DFT results

MnZn [Pm-3m] by SevenNet-0 (machine-learned potential) → cell volume V (2 atoms) 27.27 Å³, volume per atom 13.64 Å³
trigonal BiAs₅Se₆Te₃ [P3m1] by rev-vdW-DF2 → cell volume V (Z = 1) 382.4 Å³
tetragonal Cs₂PdI₆ [I4/mmm] by DFT (PBEsol) → cell volume V 705.0 Å³, number of formula units Z 2, volume per atom 39.17 Å³
monoclinic K₃Bi₅(PO₄)₆ [C2/c] by DFT (r2SCAN) → cell volume V (Z = 4) 2116 Å³
RbSc3S4 [P63/mmc] by DFT (r2SCAN) → cell volume V (Z = 2) 332.5 Å³, volume per atom 20.78 Å³
Ba3Lu4O9 [R32] by DFT (r2SCAN) → cell volume V (hexagonal axes) 782.9 Å³, number of atoms in the cell 48, volume per atom 16.31 Å³
orthorhombic Ce₂Mn₃FeGe₄ [C222] by DFT (PBEsol) → cell volume V 327.8 Å³, number of atoms in the cell 20, volume per atom 16.39 Å³
orthorhombic Mg₃V₂O₈ [Cmce] by hybrid DFT (HSE06) → cell volume V (52 atoms) 572.0 Å³
tetragonal ZrVAg [P4/nmm] by MS2 → cell volume V 105.2 Å³, number of atoms in the cell 6
trigonal SnHgS₂ [P3m1] by MACE-MPA-0 (machine-learned potential) (remark: doubtful: it relaxed to a cell whose proportions differ from the given one's by over 8%) → cell volume V (Z = 1) 141.9 Å³
tetragonal Cr₄Ga [I4/m] by DFT (r2SCAN) → cell volume V (10 atoms) 117.1 Å³, volume per atom 11.71 Å³
Sc4Rh4Te3S [P-43m] by PET-OMat-S (machine-learned potential) → cell volume V 241.6 Å³, number of formula units Z 1, volume per atom 20.13 Å³
GaP by AM05 → cell volume V (8 atoms) 163.8 Å³
G-phase MnAl₁₂ by DFT (r2SCAN) → cell volume V 414.7 Å³, number of atoms in the cell 26
PaFeSb2 [P4/nmm] by r²SCAN+rVV10 → cell volume V (8 atoms) 175.8 Å³, volume per atom 21.97 Å³
Tc3Ni [Pm-3m] by DFT (PBEsol) → cell volume V 52.13 Å³, number of formula units Z 1, volume per atom 13.03 Å³
MgHfIrIn [F-43m] by PBEsol+D3(BJ)-ATM → cell volume V (Z = 4) 271.4 Å³, volume per atom 16.96 Å³
orthorhombic ScHfCu₆ [Pmm2] by DFT (r2SCAN) → cell volume V (Z = 1) 111.0 Å³, volume per atom 13.88 Å³
orthorhombic SrTiO₃ [Imma] by DFT (PBEsol) → cell volume V 236.1 Å³, number of atoms in the cell 20
orthorhombic Hg₄ZnS₄Te [Imm2] by PET-MAD-S 1.6 (machine-learned potential) → cell volume V 526.3 Å³, number of atoms in the cell 20
NaHI2 [I4/mcm] by DFT (r2SCAN) → cell volume V 477.9 Å³, number of formula units Z 4, volume per atom 29.87 Å³
InGa2P2Sb [P3m1] by DFT (r2SCAN) → cell volume V 149.0 Å³, number of formula units Z 1
rhombohedral In₂Al₃P₃Sb₂ [R3m] by hybrid DFT (HSE06) → cell volume V (hexagonal axes) 775.0 Å³, number of formula units Z 3
monoclinic BaGe₇N₁₀ [Pc] by DFT (r2SCAN) → cell volume V 500.4 Å³, number of formula units Z 2, volume per atom 13.90 Å³